Calculated properties

r2SCAN predicts that NbP2O7 in P21 has an electron effective mass of 3.70 mₑ.
HSE06 predicts that Bi3TiO7 in No. 20 has an electron effective mass of 0.48 mₑ.
PBEsol predicts that Cd2Zn4S2TeSe3 in No. 8 (+2% uniaxial strain parallel to [001]) has an electron effective mass of 0.09 mₑ.
r2SCAN+rVV10 predicts that C24H26N6O4 in P-1 has an electron effective mass of 7.80 mₑ.
r2SCAN+U+rVV10 predicts that Rb3HgMn2Cl9 in No. 164 has an electron effective mass of 0.39 mₑ.
LDA gives Ca3OTe2 in P-3m1 an electron effective mass of 0.41 mₑ.
r2SCAN predicts that BePb3S4 in I-42m has an electron effective mass of 0.88 mₑ.
OFR2 predicts that Sb2SnTeSe4 in P1 (remark: doubtful) has an electron effective mass of 0.87 mₑ.
HISS predicts that C16H22N2O4S in No. 1 has an electron effective mass of 1.86 mₑ.
r2SCAN gives LiTlZrF6 in No. 149 an electron effective mass of 1.20 mₑ.
mTASK gives Mg2ZnBN3 in P63/mmc an electron effective mass of 0.24 mₑ.
r2SCAN+rVV10 predicts that Na2NbBr6 in R-3 has an electron effective mass of 3.00 mₑ.
r2SCAN predicts that Na2SrPbF6 in R3 has an electron effective mass of 0.91 mₑ.
r2SCAN predicts that FrPbF5 in Imma has an electron effective mass of 0.86 mₑ.
PBEsol predicts that K2Pd2PtTe4 in No. 12 (remark: doubtful: the gap is so narrow that the bands may be inverted) has an electron effective mass of 0.39 mₑ.
GFN1-xTB (tight binding) predicts that TiSi3C4 in No. 38 has an electron effective mass of 2.41 mₑ.